Computed values

We ran r2SCAN+U on MnFeO(PO4) (P4122) and found that its unit-cell volume is 368.3 Å³, its number of atoms in the cell is 32 and its volume per atom is 11.51 Å³.
We ran DFT (PBE) on NiFe2Ru (No. 123) and found that its unit-cell volume (4 atoms) is 49.31 Å³ and its volume per atom is 12.33 Å³.
We ran rev-vdW-DF2 on Pt3GeO4 (No. 8) and found that its unit-cell volume is 214.6 Å³ and its number of atoms in the cell is 16.
When PtY4Te5 (No. 12) is calculated with r2SCAN+rVV10, the unit-cell volume (20 atoms) is 658.4 Å³ and the volume per atom is 32.92 Å³.
When Sn2Hf3ScB4 (No. 156) is calculated with DFT (r2SCAN), the unit-cell volume is 146.7 Å³ and the number of formula units Z is 1.
When BaPdO3 (P63mc) is calculated with SevenNet-0 (machine-learned potential), the unit-cell volume (10 atoms) is 158.7 Å³.
We ran PBE+D3(BJ) on V2S3Se (P-6m2) and found that its unit-cell volume (12 atoms) is 205.7 Å³ and its volume per atom is 17.14 Å³.
We ran hybrid DFT (HSE06) on NbMo2N3 (P6322) and found that its unit-cell volume is 120.4 Å³, its number of formula units Z is 2 and its volume per atom is 10.03 Å³.
When Cd3Cs2Te4 (No. 72) is calculated with r2SCAN+rVV10, the unit-cell volume is 1365 Å³, the number of formula units Z is 4 and the volume per atom is 37.93 Å³.
We ran PBEsol+D3(BJ) on SnCdSe2 (No. 123) and found that its unit-cell volume (Z = 1) is 93.28 Å³.
We ran rev-vdW-DF2 on ordered Hf0.5Zr0.5VSe4 (No. 10) and found that its unit-cell volume (12 atoms) is 268.1 Å³.
We ran DFT (r2SCAN) on Mo2HfO6 (No. 14) and found that its unit-cell volume (Z = 2) is 206.8 Å³.
We ran PET-OMat-S (machine-learned potential) on RuMn (No. 74) and found that its unit-cell volume is 106.9 Å³, its number of atoms in the cell is 8 and its volume per atom is 13.37 Å³.
When WHfO5 (No. 107) is calculated with DFT (PBE), the unit-cell volume is 275.3 Å³, the number of formula units Z is 2 and the volume per atom is 19.67 Å³.
We ran rSCAN on MgPt3 (No. 221) and found that its unit-cell volume (4 atoms) is 60.97 Å³ and its volume per atom is 15.24 Å³.
We ran DFT (PBEsol) on InCu4La (No. 65) and found that its unit-cell volume (Z = 2) is 203.8 Å³.